Simulation summary

Q: What does r2SCAN+D4 give for trigonal zirconium titanium selenide Zr2TiSe6 in P-3m1, #164?
A: The volume of the unit cell is 223.5 Å³, the number of atoms in the cell is 9 and the volume per atom is 24.83 Å³.

Task: estimate the GGA-PBEsol result for orthorhombic La3Zn2Sn2 intermetallic in Immm, #71.
Answer: unit-cell volume 383.6 Å³ and number of formula units Z 2